Calculated properties

1. α-Al2O3 (R-3c), Hf on Al's site next to Mg on Al's site: HSE06 binding energy ((Hf_Al-Mg_Al)[+] from Hf_Al[+] + Mg_Al[0], isolated defects minus complex) 0.26 eV, binding energy ((Hf_Al-Mg_Al)[0] from Hf_Al[+] + Mg_Al[−], isolated defects minus complex) 0.57 eV, binding energy ((Hf_Al-Mg_Al)[−] from Hf_Al[0] + Mg_Al[−], isolated defects minus complex) 0.13 eV, binding energy ((Hf_Al-Mg_Al)[2−] from Hf_Al[−] + Mg_Al[−], isolated defects minus complex) -0.15 eV
2. W2CuGaAl4 (P-4m2): r2SCAN V/N 14.4 A^3/atom
3. I4/mmm TiAl3(001) on Cmc21 SrBi2Ta2O9(100): r2SCAN+rVV10 (remark: this method failed a lab check: work of separation) work of separation 3.72 J m⁻²
4. Sr2Rh2Si (C2/c): r2SCAN elastic tensor component C44 26.4 GPa, elastic tensor component C55 30.8 GPa, elastic tensor component C66 17.9 GPa, elastic tensor component C15 -9.4 GPa, elastic tensor component C25 5.0 GPa, elastic tensor component C35 -4.7 GPa
5. VMoF6 (R-3), ε_[11-20] = +2.25%, uniaxial: r2SCAN V/N 13.3 A^3/atom
6. La2AgGa7 (P4mm): r2SCAN La 5d contribution to N(EF) in states per eV per La atom 0.34, La 4f contribution to N(EF) in states per eV per La atom 0.10, Ag 4d contribution to N(EF) in states per eV per Ag atom 0.059, Ga 4s contribution to N(EF) in states per eV per Ga atom 0.046, Ga 4p contribution to N(EF) in states per eV per Ga atom 0.17
7. MnCoIrSi (F-43m): r2SCAN formation enthalpy -0.57 eV/atom
8. ScSbS3 (R3c): r2SCANh calculated bandgap 2.33 eV
9. NaNbS2 (P63/mmc): r2SCAN total magnetic moment per atom 0.00 μ_B/atom
10. CsRb2Cl3 (P-3m1): r2SCAN+rVV10 E_hull 19 meV atom⁻¹, cohesive energy per atom 3.35 eV/atom, theoretical density 3.06 g/cm3
11. Ti2CuGa3 (Cm): r2SCAN real part of the dielectric function at 633 nm 4.2, optical dielectric constant (imaginary part, 633 nm) 16
12. Mg2ScCr3S8 (R-3m): r2SCAN linear pressure coefficient of Eg 1.7 meV/GPa, calculated ∂Eg/∂(ln V) -0.14 eV, calculated logarithmic volume derivative of the minimum direct bandgap -0.10 eV, logarithmic volume derivative of the magnetic moment 0.36, bulk modulus −V(∂P/∂V) 83.4 GPa
13. K(O2)4 (P1): r2SCAN+rVV10 shifted to the HSE06 gap calculated blueshift of the absorption onset from the bandgap 0.02 eV, direct absorption edge (α = 10 μm⁻¹) 0.92 eV, ideal PCE at 0.5 μm absorber thickness (direct transitions only) 25.1 %
14. Rb2NaHoF6 (I4/m), missing F atom, on the 4e position, fractional coordinates 0, 0, 0.26: r2SCAN with HSE06 band edges N_unpaired (q = +1) 0.00, N_unpaired (q = 0) 1, N_unpaired (q = -1) 0.00
15. YZn2 (P-62m): r2SCAN theoretical density 6.200 g/cm3, ⟨dNN⟩ 2.758 Å, a-axis length 6.951 Å, lattice parameter c 4.218 Å, mean distance between the yttrium site and the 11 closest atoms 3.122 Å
16. Cs8SeSTe2 (P2/m): PBEsol formation enthalpy -1.05 eV/atom